V<sub>2</sub>OF<sub>4</sub> in C2/c
functional: r²SCAN+U
bulk modulus divided by modulus of rigidity: 1.96
longitudinal wave speed c<sub>L</sub>: 6.07 km/s
transverse sound velocity: 3.34 km/s
Debye sound velocity v<sub>D</sub>: 3.73 km/s
Debye characteristic temperature: 489 K
minimal lattice thermal conductivity (k<sub>min</sub>): 1.4 W m⁻¹ K⁻¹

MgSnP2 in I-42d, Al on Sn's site, in the growth that favours it most
functional: r²SCAN with HSE06 band edges
midgap formation energy: 0.54 eV

amorphous silicon zirconium oxynitride (Zr/(Si+Zr) = 0.24, N/(N+O) = 0.76)
functional: r²SCAN+rVV10
remark: a learned potential made the glass
mass per unit volume: 3.703 g/cc
elastic modulus (E): 188.975 GPa
average cation CN: 4.508
mean bond length: 1.884 Å
per-atom formation energy: -1.632 eV per atom

Pu<sub>3</sub>AgCs<sub>2</sub>O<sub>12</sub> in R-3m
functional: r²SCAN
ΔE<sub>hull</sub>: 29 meV per atom
energy of cohesion: 4.87 eV per atom
crystal density: 6.61 g/cc
formation energy per atom including spin-orbit coupling: -2.287 eV per atom

MoGeAs in Cm
functional: r²SCAN
ΔE<sub>f</sub>: -0.17 eV per atom

Mg(0001)/Ti-terminated Ti<sub>2</sub>GaC(0001)
functional: r²SCAN+rVV10
interfacial work of separation: 2.66 J m⁻²
W<sub>adh</sub> (upper limit 2 × metal surface energy): 1.33 J m⁻²
equilibrium wetting angle θ<sub>eq</sub>: 0 °
equilibrium interface separation d<sub>eq</sub>: 2.63 Å

C10H14N4NiO10 in P-1, at 6 GPa
functional: PBEsol+DMFT
long-time d-shell moment in the paramagnet (maximum over sites): 1.841 μ_B
maximum instantaneous local moment of a d shell: 1.889 μ_B

SiSe (silicon monoselenide) in Pnma
functional: r²SCAN+rVV10
calculated E<sub>g</sub>: 0.14 eV

cubic silver(I) phosphate
functional: r²SCANh
calculated E<sub>g</sub>: 1.47 eV

InNi<sub>2</sub>Mg<sub>3</sub>La<sub>2</sub> in Cm
functional: r²SCAN
imaginary part of the interband dielectric function at 3 eV: 12
imaginary part of the interband dielectric function at 5 eV: 4.9

hexagonal Li3Sb in P63/mmc
functional: rev-vdW-DF2
calculated E<sub>g</sub>: 0.53 eV
lab value: band gap 1.0 eV (hexagonal, n-type photocathode)

Pb<sub>2</sub>PdSe<sub>2</sub>O<sub>6</sub>Cl<sub>2</sub> in P2<sub>1</sub>/c
functional: r²SCAN
electron effective mass m<sub>e</sub>* along the b direction: 1.8 m_0
m<sub>e</sub>* at 10° from c: 2.1 m_0
effective electron mass at 10° to the a* axis: 2.6 m_0

Ga<sub>2</sub>ZnSr<sub>2</sub> in C2/m
functional: r²SCAN
L* (CIELAB colour): 76
a* coordinate in CIELAB color space: 1
CIELAB b*: 0.00
chroma C*: 1

PtPbLi<sub>4</sub>O<sub>6</sub> in C2
functional: r²SCAN
mean atoms-in-molecules (AIM) basin volume for Li: 3.2 Å3
mean atoms-in-molecules (AIM) basin volume for Pb: 13.7 Å3
mean atoms-in-molecules (AIM) basin volume for Pt: 12.2 Å3
mean atoms-in-molecules (AIM) basin volume for O: 14.0 Å3

CoNaIO<sub>6</sub> in P312
functional: HSE06
calculated min. direct gap: 2.97 eV
calculated band gap including spin-orbit coupling: 2.95 eV

ThSr<sub>3</sub>Se<sub>7</sub> in Imm2
functional: r²SCAN+rVV10
highest principal lattice thermal conductivity (LTC) at room temperature from an r2SCAN phonon BTE calculation: 1.39 W m⁻¹ K⁻¹

ZnZr6N3 in P21/m
functional: r²SCAN
C<sub>11</sub>: 257 GPa
C<sub>12</sub>: 92.6 GPa
C<sub>13</sub>: 89.3 GPa
C<sub>22</sub>: 320 GPa
C<sub>23</sub>: 83.3 GPa
C<sub>33</sub>: 243 GPa

PaCuTlS<sub>4</sub> in P2<sub>1</sub>/m
functional: r²SCAN
occupation n_5f per Pa atom: 1.7
DOS-weighted average of E − E<sub>F</sub> over occupied Pa 5f states: -1.99 eV
occupation n_3p per S atom: 4.4
DOS-weighted average of E − E<sub>F</sub> over occupied S 3p states: -3.26 eV

SrBaF<sub>2</sub> in R-3m
functional: PBEsol0
cell volume per atom: 27.5 Å3/atom

PtOsLa<sub>4</sub>Br<sub>2</sub> in P2/m, 189Os Mössbauer resonance
functional: r²SCAN+rVV10
Os isomer shift relative to a ¹⁸⁹Ir source: -3.25 mm/s

YRu2IrB in P4/mmm
functional: r²SCAN
imaginary part of the interband dielectric function at 0.5 eV: 24
imaginary part of the interband dielectric function at 0.75 eV: 32
imaginary part of the interband dielectric function at 1 eV: 23
imaginary part of the interband dielectric function at 1.25 eV: 18
imaginary part of the interband dielectric function at 1.5 eV: 16
imaginary part of the interband dielectric function at 2 eV: 12

Cu<sub>2</sub>I<sub>4</sub>BrCl in Pm
functional: PBEsol+D3
calculated direct gap E<sub>g</sub>,dir: 0.737 eV

MnAlF5 in C2/c
functional: r²SCAN+U and HSE06
static k value: 7.2

VYF<sub>6</sub> in Fm-3m
functional: r²SCAN+U
net magnetization: 0.17 T

AlIn<sub>2</sub>GaN<sub>4</sub> in Cmmm
functional: r²SCAN
cell volume per atom: 11.2 Å3/atom

a-Mg<sub>0.5</sub>Zr<sub>0.5</sub>O<sub>1.5</sub>
functional: r²SCAN+rVV10
remark: a learned potential made the glass
harmonic specific heat at 100 K: 0.200 J/(g K)
harmonic specific heat at 150 K: 0.333 J/(g K)
harmonic specific heat at 200 K: 0.440 J/(g K)
harmonic specific heat at 250 K: 0.517 J/(g K)
harmonic specific heat at room temperature: 0.573 J/(g K)
harmonic specific heat at 400 K: 0.643 J/(g K)

laurite (ruthenium(IV) sulfide), F dopant on a S site (F<sub>S</sub>), in the growth that favours it most
functional: r²SCAN with HSE06 band edges
midgap formation energy: 0.73 eV

HgRb<sub>2</sub>Br in Cmcm
functional: r²SCAN+rVV10
hyperbolic window width: 1.46 eV
interband ε<sub>2</sub> averaged over 800–2500 nm: 2.2

Cu<sub>5</sub>Ta in P4/mmm
functional: GGA-PBEsol
cell volume per atom: 12.4 Å3/atom

Al<sub>2</sub>Pd<sub>2</sub>Ir in Cmmm
functional: r²SCAN
imaginary part of the interband dielectric function at 3 eV: 10
imaginary part of the interband dielectric function at 5 eV: 7.5

MnTl<sub>3</sub>Br<sub>6</sub> in P-1
functional: r²SCAN+U+rVV10
m<sub>e</sub>* at 5° from b: 0.77 m_0
electron effective mass along a direction 7° from [100]: 1.4 m_0
electron mass 6° off the ab-plane normal: 3.0 m_0

SrCoAl4 in Pmma, (001) surface, sites: 1
functional: RPA, on RPBE's structures
E<sub>ads</sub>(H) from the RPA: -0.66 eV